SevenNet-0 (machine-learned potential) predicts that LiCdAlS₃ (Cm) has a volume of the conventional unit cell of 262.1 Å³ and a number of atoms in the cell of 12.
r2SCAN gives Ti₅Nb₂ (C2/c) a volume of the conventional unit cell of 491.1 Å³ and a number of atoms in the cell of 28.
rVV10 predicts that ZrS₂I₂ (P1̄) has a volume of the conventional unit cell (Z = 2) of 309.9 Å³.
PBEsol gives AgCuSO4 (I-4) a volume of the conventional unit cell (14 atoms) of 182.8 Å³ and a volume per atom of 13.06 Å³.